Simulation summary

r2SCAN meta-GGA run on cubic Ga₈As₇P (F-43m, #216) finished: orientation-averaged linear expansion coefficient α(300 K) = 6.4 ppm/°C, average linear CTE (300–1000 K) = 7.0 ppm/°C, fully quasi-harmonic thermal expansion coefficient at 300 K = 6.6 ppm/°C, Gruneisen constant at 300 K = 0.83, thermal pressure coefficient at 300 K = 1.4 MPa/K, relative volume increase due to zero-point motion = 0.39 % of volume